Simulation summary

crystal  symmetry  case  method  remark  result
Y₂CuAu₄Ga₃  #115  -  r2SCAN  -  electronic density of states at the Fermi level N(EF) 0.50 per eV per atom
ZrCoNiGa  #216  -  r2SCAN  -  V/N 14.1 A^3/atom
Rb₂EuMgBi₂  #115  -  r2SCAN+rVV10  -  E_above_hull 6 meV/atom; cohesive energy per atom 2.54 eV per atom; mass density 5.32 g/cm³; ΔHf (incl. SOC) -0.707 eV per atom
Ag₆SiO₄(SeO₄)  #141  Sr(Ag), site 8e at 0 0.25 0.11, in equilibrium with the phases into which the crystal would decompose  r2SCAN with HSE06 band edges  -  defect formation energy at the valence band maximum (q = +1) 1.29 eV; defect formation energy at the valence band maximum (q = 0) 1.95 eV
AlWO4  C2/m  electrons  r2SCAN+U + SOC  -  thermopower at 600 K for a doping level of 1e+18 cm⁻³ -793 μV/K; thermopower at 600 K for a doping level of 1e+19 cm⁻³ -595 μV/K; thermopower at 600 K for a doping level of 1e+20 cm⁻³ -396 μV/K; thermopower at 600 K for a doping level of 1e+21 cm⁻³ -198 μV/K
ReZr on top of a-SiO₂  -  -  r2SCAN  a learned potential made the glass  effective work function of the metal on the dielectric 3.65 eV; vacuum WF of the gate electrode with the dielectric removed 3.17 eV; work per unit area to separate the interface without relaxation 2.84 J m⁻²
amorphous Ga₂O₃-In₂O₃-ZnO (molar ratio 32:32:36.1)  -  -  r2SCAN+rVV10  a learned potential made the glass  specific heat capacity in the harmonic approximation at 100 K 0.193 J g⁻¹ K⁻¹; specific heat capacity in the harmonic approximation at 150 K 0.278 J g⁻¹ K⁻¹; specific heat capacity in the harmonic approximation at 200 K 0.343 J g⁻¹ K⁻¹; specific heat capacity in the harmonic approximation at 250 K 0.391 J g⁻¹ K⁻¹; specific heat capacity in the harmonic approximation at room temperature 0.426 J g⁻¹ K⁻¹; specific heat capacity in the harmonic approximation at 400 K 0.470 J g⁻¹ K⁻¹
Mn₂Se₃  #166  -  r2SCAN+rVV10  -  average Bader volume per Mn atom 11.3 Å3; average Bader volume per Se atom 27.1 Å3
Ga₂B₂P₃Sb  #160  -  SCAN  doubtful: it includes the strain energy of another functional's geometry  E_form -0.12 eV per atom
MnN₂S₂  #2  -  r2SCAN+rVV10  -  elastic constant C24 -2.1 GPa; elastic constant C25 0.1 GPa; elastic constant C26 0.2 GPa; elastic constant C34 1.1 GPa; elastic constant C35 1.8 GPa; elastic constant C36 1.1 GPa
rhombohedral molybdenum disulfide  -  at 300 K  r2SCAN+rVV10  -  phonon frequency below which 50% of the heat is carried 107 cm^-1; phonon frequency below which 90% of the heat is carried 167 cm^-1
MnFeSi  #189  -  r2SCAN  -  percent expansion of the a axis for 1% volume expansion 0.23; axial strain εc (%) at a volume strain of 1% 0.54
Rb₂GaNpCl₆  #2  -  r2SCAN+rVV10  -  V/N 32.3 A^3/atom
Li(111) (Im3̄m)/LiZn(111) (Fd3̄m) interface  -  -  r2SCAN+rVV10  -  ideal work of separation (W_sep) 1.17 J m⁻²; d_min (film–substrate) 2.45 Å; CPD -0.0705 eV
H₅NCl₂  #44  -  PBEsol+D3(BJ)  -  lowest zone-centre optic mode frequency (negative when imaginary) 86.88 cm^-1
YZrZn3  Cmcm  -  r2SCAN  -  reflectance at 450 nm 38 %; reflectance at 550 nm 46 %; reflectance at 633 nm 57 %; reflectance at 650 nm 58 %
tristrontium silicate  #130  Si 2p3/2 core level  HSE06  -  VBM-referenced binding energy (BE) 98.82 eV
NdIr₂Cd  #51  -  HSE06  4f levels left out  calculated VBM–CBM gap 0.00 eV
SrZnAsH  #129  -  r2SCAN  -  EFG Vzz (Sr) 2.47 ×10²¹ V/m²; asymmetry parameter η of the Sr EFG tensor 0.00; Sr quadrupolar coupling magnitude 18.2 MHz; highest Sr NQR frequency 3.04 MHz; EFG Vzz (Zn) -0.83 ×10²¹ V/m²; asymmetry parameter η of the Zn EFG tensor 0.00
Na₁₄Al₄O₁₃  #14  -  r2SCAN  -  effective mass of electrons 0.45 m0
CrSnF₅  #71  -  r2SCAN+U  -  average Bader volume per Cr atom 7.6 Å3; average Bader volume per Sn atom 20.2 Å3; average Bader volume per F atom 16.2 Å3
C5H15B10IO2  P-1  -  r2SCAN+rVV10  -  E_above_hull 225 meV/atom; cohesive energy per atom 4.59 eV per atom; mass density 1.72 g/cm³; ΔHf (incl. SOC) -0.234 eV per atom
CoInSi  P21/m  -  HISS  -  lowest zone-centre optic mode frequency (negative when imaginary) 111.2 cm^-1
BiFeO₄  #109  -  r2SCAN+U shifted to the HSE06 gap  -  refractive index at 589 nm (E ⊥ c) 2.61; refractive index at 589 nm for light polarized along c 2.75